| Crystal | Symmetry | Method | Result |
|---|---|---|---|
| Pb2Ge | Fm-3m | PET-MAD-S 1.6 (machine-learned potential) | volume of the unit cell 368.2 Å³; number of formula units Z 4; volume per atom 30.69 Å³ |
| InGa2AlP4 | P-4m2, No. 115 | PBEsol | volume of the unit cell 171.5 Å³; number of formula units Z 1 |
| La2Pd3CuAs4 | P-4m2, No. 115 | r2SCAN | volume of the unit cell 194.7 Å³; number of formula units Z 1 |
| CsTaOBr3Cl | P1, No. 1 | r2SCAN | volume of the unit cell 207.9 Å³; number of formula units Z 1 |
| TaReAs | Pnma | r2SCAN | volume of the unit cell (12 atoms) 188.8 Å³ |
| Ca4AsBr5 | Cmmm, No. 65 | r2SCAN | volume of the unit cell 618.0 Å³; number of atoms in the cell 20; volume per atom 30.90 Å³ |
| Hf5W | Cmmm, No. 65 | r²SCAN-L | volume of the unit cell 254.4 Å³; number of atoms in the cell 12 |
| K2Pb2Se3 | C2/m, No. 12 | PBEsol | volume of the unit cell (14 atoms) 508.8 Å³ |
| ZrPt6Ag | Amm2, No. 38 | r2SCAN | volume of the unit cell 767.9 Å³; number of formula units Z 6 |
| Ti4Ni2As3 | Amm2, No. 38 | r2SCAN | volume of the unit cell 258.7 Å³; number of formula units Z 2 |
| Al2Ga4P3As3 | P1, No. 1 | GFN1-xTB (tight binding) | volume of the unit cell 270.6 Å³; number of atoms in the cell 12 |
| layered hexagonal AlN | P63/mmc | PBE | volume of the unit cell (4 atoms) 39.73 Å³; volume per atom 9.932 Å³ |
| TaBO4 | Pmmn, No. 59 | HSE06 | volume of the unit cell (24 atoms) 277.7 Å³ |
| HfZrTi2Se8 | Pmm2, No. 25 | r2SCAN | volume of the unit cell 319.2 Å³; number of formula units Z 1; volume per atom 26.60 Å³ |
| Cr3Si | Pm-3n, No. 223 | r2SCAN | volume of the unit cell 89.46 Å³; number of atoms in the cell 8; volume per atom 11.18 Å³ |
| Ag3Cd3Ga11Te20 | R3, No. 146 | r²SCAN+rVV10 | volume of the unit cell (hexagonal axes) 3388 Å³; number of atoms in the cell 111 |
| LaScSn | I4/mmm, No. 139 | PET-OMAD-S (machine-learned potential) | volume of the unit cell (Z = 4) 340.4 Å³ |
| Be2STe | I-42d, No. 122 | GAM | volume of the unit cell 301.7 Å³; number of formula units Z 4; volume per atom 18.85 Å³ |
| CTe2 | P42/mnm | HSE06+D3 | volume of the unit cell (Z = 2) 242.1 Å³ |
| NiCu6Ge | P-6m2, No. 187 | r2SCAN | volume of the unit cell (Z = 1) 93.80 Å³; volume per atom 11.73 Å³ |
| MgZn3O4 | Amm2 | PBE | volume of the unit cell (16 atoms) 205.5 Å³ |
| Ca3S2Se | P-6m2, No. 187 | r2SCAN | volume of the unit cell 146.3 Å³; number of formula units Z 1; volume per atom 24.39 Å³ |
| InGaAl2N4 | P-42m, No. 111 | vdW-DF-cx | volume of the unit cell (8 atoms) 96.32 Å³; volume per atom 12.04 Å³ |
| HfTiO4 | P21/c, No. 14 | SevenNet-l3i5 (machine-learned potential) | volume of the unit cell (12 atoms) 140.1 Å³ |
| Rh2CuNiAl2 | Fmm2, No. 42 | SevenNet-l3i5 (machine-learned potential) | volume of the unit cell 376.6 Å³; number of formula units Z 4; volume per atom 15.69 Å³ |
| Mn2Ge | P63/mmc, No. 194 | r2SCAN | volume of the unit cell 88.44 Å³; number of atoms in the cell 6 |
| LaGa2Cu3O6 | C2/m, No. 12 | HSE06 | volume of the unit cell (24 atoms) 312.1 Å³ |
| IrCoSi2 | Pmn21, No. 31 | LDA | volume of the unit cell 99.91 Å³; number of formula units Z 2 |
| BaPdSnSi2 | I4mm, No. 107 | r2SCAN | volume of the unit cell 225.2 Å³; number of atoms in the cell 10 |
| Na3LiH4 | Pm-3m, No. 221 | vdW-DF-cx | volume of the unit cell (8 atoms) 105.2 Å³ |
| Na2Ca2WO6 | C2/m, No. 12 | r2SCAN | volume of the unit cell 307.3 Å³; number of formula units Z 2; volume per atom 13.97 Å³ |
| NbV3 | Fm-3m, No. 225 | PBEsol | volume of the unit cell 226.0 Å³; number of atoms in the cell 16; volume per atom 14.13 Å³ |